Simulation summary

According to WC, Cu₁₀InSn (space group C2/m) has a density of states within about 0.4 eV of the Fermi level of 0.286 states/eV per atom. According to r²SCAN with HSE06 band edges, interstitial Hg in ordered Hg₀.₅Cd₀.₅O (space group R3̄m) (chemical potential limit: equilibrium with host decomposition phases) (remark: further charges may be stable) has a formation energy with Fermi level at valence band top (charge +1) of 1.78 eV and a formation energy with Fermi level at valence band top (charge 0) of 2.94 eV. According to r²SCAN+U+rVV10, CrBr₂·2H₂O (space group C2/m) has an other spins edge below the valence band top of 2.43 eV and an other spins edge above the conduction band bottom of 1.62 eV. At the PBEsol level, W₃Pt₂Ni (space group P4/mmm) shows a density of states within about 0.2 eV of the Fermi level of 0.687 states/eV per atom, a shear modulus (Hill average) of 156.0 GPa, a Young's modulus (Hill average) of 401.5 GPa, an elastic constant C11 of 637.9 GPa, an elastic constant C12 of 109.6 GPa and an elastic constant C13 of 209.2 GPa. According to r²SCAN, BaAg₂Au₄ (space group I4/mmm) has a field gradient Vzz (Ba) of -0.68 ×10²¹ V/m², a field gradient's asymmetry (Ba) of 0.00, a quadrupole coupling size (Ba) of 3.87 MHz and a highest NQR line (Ba) of 1.94 MHz. According to r²SCAN+U, MgMnSi₂O₆(001) surface (space group C2/c) (O-terminated, with O and SiO beneath, from the bulk band edges) has a surface ionization energy of 5.68 eV. According to r²SCAN+U, ZnNi₉O₁₀ (space group P1̄) has a rms displacement along one axis at 298 K (Zn) of 0.068 Å, a rms displacement along one axis at 298 K (Ni) of 0.060 Å and a rms displacement along one axis at 298 K (O) of 0.069 Å. According to r²SCAN, MgTa₂Ru₃ (space group P4/mmm) has a theoretical band gap of 0.00 eV. According to r²SCAN+SOC, Cs₂AgFeBr₆ (space group Fm3̄m) has an orbital moments (spins along c, Ag) of 0.003 μB and an orbital moments (spins along a, Ag) of 0.001 μB. At the r²SCAN level, Nb4O5 (space group P42/nmc) shows a gap slope with pressure of -6.6 meV/GPa, a theoretical gap slope with log volume of 1.64 eV, a theoretical least direct gap slope with log volume of 0.01 eV, a log moment slope with log volume of 0.96 and a hydrostatic bulk modulus of 247 GPa. At the r²SCAN+rVV10 level, tetragonal LiOH (001) with a hexagonal Hf (101̄0) overlayer (remark: this method failed a lab check: work of separation) shows a work of separation of 1.58 J/m². At the r²SCAN level, Ti6Ni7Al16 (space group Fm-3m) shows a reflectance (450 nm) of 47 %, a reflectance (550 nm) of 55 %, a reflectance (633 nm) of 56 % and a reflectance (650 nm) of 55 %. At the r²SCAN level, CaY₂Zn₆ (space group P6/mmm) shows a unscreened plasma energy of free electrons of 4.37 eV, a least unscreened plasma energy over polarisations of 3.34 eV, a lowest plasmon of 7.42 eV, a plasmonic quality −ε1/ε2 at 633 nm of 1.1, a sunlight absorbed by an opaque piece of 33 % and a daylight through a 10 nm film of 45 %. At the r²SCAN level, Y3ZrAl8 (space group R3m) shows a reflectance (450 nm) of 56 %, a reflectance (550 nm) of 62 %, a reflectance (633 nm) of 61 % and a reflectance (650 nm) of 59 %. At the r²SCAN level, ordered BaMgGe₀.₅Si₀.₅ (space group P6̄m2) shows a mean Bader charge (Ba) of 1.22 e, a mean Bader charge (Mg) of 1.35 e, a mean Bader charge (Ge) of -2.55 e and a mean Bader charge (Si) of -2.58 e. At the r²SCAN level, ScCoGe₂ (space group Pbam) shows a net magnetic moment of 0.05 μB/atom. At the r²SCAN+SOC level, Ca2Sn (space group Pnma) (remark: The undoped crystal's own electrons and holes change the coefficient by 10 μV/K or more up to 10¹⁹ per cm³ at 600 K and up to 10²⁰ at 900 K, and the second set's often at heavier doping and lower temperature too. Those values, of which some even have their sign reversed, hang on the gap, and on giving electrons and holes the same relaxation time. r2SCAN usually makes a gap too narrow. HSE06 gives these bands a gap of 0.37 eV) shows a undoped carriers of each sign (300 K) of 2.9e+16 per cm³, a undoped carriers of each sign (600 K) of 2e+18 per cm³ and a undoped carriers of each sign (900 K) of 1.2e+19 per cm³. At the r²SCAN+SOC level, orthorhombic Li₄SnS₄ shows a valence spin splitting of 0.00 meV, a valence spin splitting coefficient α of 0.00 eV Å, a conduction spin splitting of 0.00 meV and a conduction spin splitting coefficient α of 0.00 eV Å. According to r²SCAN+U, NH₄MnF₃ (space group Pnma) has a nearest neighbours (N–H) of 1.03 Å, a nearest neighbours (H–F) of 1.76 Å and a nearest neighbours (Mn–F) of 2.11 Å. At the r²SCAN level, ordered Hf₀.₅Zr₀.₅Rh₂Zn (space group P4/mmm) shows a unscreened plasma energy of free electrons of 2.98 eV, a lowest plasmon of 14.81 eV, a plasmonic quality −ε1/ε2 at 633 nm of 0.38, a sunlight absorbed by an opaque piece of 44 %, a daylight through a 10 nm film of 40 % and a width of hyperbolic range of 0.00 eV. According to r²SCAN, SrAu₂SnGe (space group P4/nmm) has a nearest neighbours (Au–Ge) of 2.51 Å, a nearest neighbours (Au–Sn) of 2.85 Å and a nearest neighbours (Sr–Au) of 3.43 Å. At the r²SCAN+rVV10 level, amorphous Ge₃₁As₁₉Se₅₀ (at.%) (remark: a learned potential made the glass) shows a density of 4.53 g/cm³. According to r²SCAN, ScPd₆Zn₃ (space group P2₁/m) has a resistivity times mean free path along worst axis of 31.3 ×10⁻¹⁶ Ω m². When CaCO3 (R-3c) is measured, the refractive index is 1.59 (powder, mean index). At the G0W0+BSE level, calcite CaCO₃ (space group R3̄c) shows a binding energy of the lowest direct exciton of 3.100 eV, an energy of the lowest bright exciton of 7.376 eV and a refractive index at 589 nm with excitons of 1.642. At the HSE06 level, the (10-11) surface of NaNdS2 (space group R-3m) (ending in half a plane of Na over S, from the bulk band edges) (remark: 4f levels left out) shows a surface electron affinity of 2.69 eV. At the HSE06 level, interstitial O in amorphous La₂₀Al₂₀O₆₀ (at.%) (site average) (remark: this method missed its lab check; a learned potential made the glass; only 1 of 6 sites gave a value) shows a vertical level above valence band (charge 0 to +1) of -0.36 eV, a vertical level below conduction band (charge 0 to +1) of 5.66 eV, a vertical level above valence band (charge -1 to 0) of -0.04 eV and a vertical level below conduction band (charge -1 to 0) of 5.36 eV. According to r²SCAN, Co5Ni2 (space group C2/m) has a shear modulus of 95.4 GPa, a Young's modulus of 250 GPa, a Poisson ratio of 0.31, a density of 9.17 g/cm³, a hydrostatic bulk modulus of 221 GPa and a universal anisotropy index of 2.1. At the r²SCAN level, Ba2Cu(PO4)2 (space group C2/m) shows a shear modulus of 26.9 GPa, a Young's modulus of 71.4 GPa, a Poisson ratio of 0.32, a density of 4.21 g/cm³, a hydrostatic bulk modulus of 65.7 GPa and a universal anisotropy index of 1.6. In the lab, Ni2FeGa (orthorhombic martensite) shows a saturation moment per atom of 0.792 μB (5 K). According to r²SCAN, austenitic Ni₂FeGa has a net magnetic moment of 0.94 μB/atom. At the PET-MAD-S 1.6 (machine-learned potential) level, K₃H₂F (space group P3̄m1) shows a shear modulus (Hill average) of 14.49 GPa, a Young's modulus (Hill average) of 34.76 GPa, an elastic constant C11 of 37.94 GPa, an elastic constant C12 of 8.48 GPa, an elastic constant C13 of 11.70 GPa and an elastic constant C33 of 34.08 GPa. At the r²SCAN level, pyrochlore Eu₂Sn₂O₇ shows a volume of 13.2 Å³/atom. At the rVV10 level, MnSnS4 (space group P2/m) shows a lowest optical phonon at the zone centre (negative if imaginary) of 94.52 cm⁻¹.